Crystal & Space group & Method & Result \\
\hline
Zr5Se5O3 & Cm & GGA-PBEsol & unit cell volume 519.9 Å³; number of atoms in the cell 26 \\
MgCd$_{3}$S$_{2}$Te$_{2}$ & P3m1, trigonal & GGA-PBEsol & unit cell volume (8 atoms) 230.8 Å³ \\
Ta3Ga & Cmmm & GGA-PBE & unit cell volume 140.4 Å³; number of atoms in the cell 8; volume per atom 17.55 Å³ \\
WMo$_{5}$Pt$_{2}$ & P$\bar{4}$m2, tetragonal & PET-OMat-S (machine-learned potential) & unit cell volume 125.7 Å³; number of atoms in the cell 8; volume per atom 15.72 Å³ \\